First-principles data

zinc-blende GaP (F-43m) was studied in vdW-DF-C09, where its cell volume V equals 165.8 Å³, its number of atoms in the cell equals 8 and its volume per atom equals 20.73 Å³.